## V2ZrTe6 [C2/m]
r²SCAN+rVV10 results
cell volume: 495.5 Å³
number of atoms in the cell: 18
volume per atom: 27.53 Å³

## Mo3Ga2 [P4/mbm]
LAK results
cell volume (Z = 2): 158.1 Å³
volume per atom: 15.81 Å³

## t-ZrO2
DFT (PBE) results
cell volume (Z = 2): 69.28 Å³

## InRu2Cr [R-3m]
DFT (PBEsol) results
remark: not the ground state
cell volume (hexagonal axes, Z = 3): 173.2 Å³
volume per atom: 14.43 Å³

## Fe2LaC2 [I4/mmm]
DFT (PBEsol) results
cell volume: 120.1 Å³
number of formula units Z: 2

## OsRbF6 [R-3]
r2SCAN meta-GGA results
cell volume (hexagonal axes, 24 atoms): 380.6 Å³

## ZnPb2O2Cl2 [C2/m]
rev-vdW-DF2 results
cell volume (Z = 2): 282.3 Å³
volume per atom: 20.16 Å³

## sylvite (KCl)
DFT (PBEsol) results
cell volume (Z = 4): 243.4 Å³

## SiO2 [P6_322]
DFT (PBEsol) results
cell volume (Z = 4): 190.7 Å³

## Rh4CaP3 [P4/mmm]
DFT-LDA results
cell volume: 115.8 Å³
number of atoms in the cell: 8

## RhYGe3 [I4mm]
DFT-LDA results
cell volume (10 atoms): 181.0 Å³

## CoAlNb [P6_3/mmc]
AM05 results
cell volume (Z = 2): 83.85 Å³